Al$_3$InPSb$_3$ (Pmm2, orthorhombic) was studied in r²SCAN, where its cell volume equals 226.0 Å³ and its number of formula units Z equals 1.
BaSrO8 (C2) was studied in MACE-MPA-0 (machine-learned potential), where its unit cell volume equals 280.5 Å³ and its number of atoms in the cell equals 20.